First-principles data

Sc₂Be₃Ga (R3̄m) by r²SCAN -> unit cell volume (hexagonal axes, 18 atoms) 250.9 Å³, volume per atom 13.94 Å³
Ti₄CuAl₃ (P3m1) by SevenNet-l3i5 (machine-learned potential) -> unit cell volume (8 atoms) 130.7 Å³
TiIn₃N₄ (Pm) by GGA-PBEsol -> unit cell volume 118.7 Å³, number of atoms in the cell 8
AgCuSiS₃ (P2₁) by r2SCANh -> unit cell volume (12 atoms) 232.0 Å³, volume per atom 19.33 Å³
BeSiN₂ (P4₁2₁2) by r²SCAN -> unit cell volume 138.4 Å³, number of atoms in the cell 16
Y₂Cu₃Zn (Cm) by r²SCAN -> unit cell volume (12 atoms) 216.6 Å³
CuAsTe (C2/m) by r²SCAN -> unit cell volume (12 atoms) 292.3 Å³
cubic perovskite PbSnO₃ by rVV10 -> unit cell volume (Z = 1) 70.71 Å³